DFT (r2SCAN) run on Fe6Rh5Ir (Immm) finished: ħω_p = 5.17 eV, vF,rms = 4.03 ×10⁵ m/s, resistivity–mean free path product (ρλ) = 10.9 ×10⁻¹⁶ Ω m², smallest intraband plasma frequency = 5.08 eV, highest plasma frequency ωp in any direction = 5.28 eV, ρ0λ along the best axis = 9.91 ×10⁻¹⁶ Ω m²
DFT (r2SCAN) run on cubic CrMnFeGe (F-43m, #216) finished: ħω_p = 3.28 eV, vF,rms = 2.90 ×10⁵ m/s, resistivity–mean free path product (ρλ) = 14.1 ×10⁻¹⁶ Ω m², spin polarization P of the electric current = 88 %
DFT (r2SCAN) run on orthorhombic EuIrIn4 (Cmcm, #63) finished: ħω_p = 3.26 eV, vF,rms = 4.50 ×10⁵ m/s, resistivity–mean free path product (ρλ) = 22.3 ×10⁻¹⁶ Ω m², smallest intraband plasma frequency = 2.86 eV, highest plasma frequency ωp in any direction = 3.86 eV, ρ0λ along the best axis = 16.5 ×10⁻¹⁶ Ω m²
DFT (r2SCAN) run on orthorhombic BaSrPd2In4 (Amm2, #38) finished: ħω_p = 3.80 eV, vF,rms = 6.13 ×10⁵ m/s, resistivity–mean free path product (ρλ) = 22.2 ×10⁻¹⁶ Ω m², smallest intraband plasma frequency = 3.71 eV, highest plasma frequency ωp in any direction = 3.90 eV, ρ0λ along the best axis = 21.4 ×10⁻¹⁶ Ω m²
DFT (r2SCAN) run on rhombohedral Ni2IrSn4 (R-3m, #166) finished: ħω_p = 5.68 eV, vF,rms = 7.93 ×10⁵ m/s, resistivity–mean free path product (ρλ) = 12.4 ×10⁻¹⁶ Ω m², smallest intraband plasma frequency = 4.05 eV, highest plasma frequency ωp in any direction = 6.34 eV, ρ0λ along the best axis = 10.1 ×10⁻¹⁶ Ω m²
DFT (r2SCAN) run on trigonal CuZnGaF6 (P-31c, #163) finished: ħω_p = 0.39 eV, vF,rms = 1.47 ×10⁵ m/s, resistivity–mean free path product (ρλ) = 753 ×10⁻¹⁶ Ω m², smallest intraband plasma frequency = 0.37 eV, highest plasma frequency ωp in any direction = 0.39 eV, ρ0λ along the best axis = 751 ×10⁻¹⁶ Ω m²
DFT (r2SCAN) run on rhombohedral Ta2CAs (R3m, #160) finished: ħω_p = 5.93 eV, vF,rms = 6.66 ×10⁵ m/s, resistivity–mean free path product (ρλ) = 10.2 ×10⁻¹⁶ Ω m², smallest intraband plasma frequency = 5.75 eV, highest plasma frequency ωp in any direction = 6.26 eV, ρ0λ along the best axis = 9.31 ×10⁻¹⁶ Ω m²
DFT (r2SCAN) run on monoclinic MgZn3Al (P2_1/m, #11) finished: ħω_p = 6.42 eV, vF,rms = 10.1 ×10⁵ m/s, resistivity–mean free path product (ρλ) = 12.8 ×10⁻¹⁶ Ω m², smallest intraband plasma frequency = 5.95 eV, highest plasma frequency ωp in any direction = 7.08 eV, ρ0λ along the best axis = 11.3 ×10⁻¹⁶ Ω m²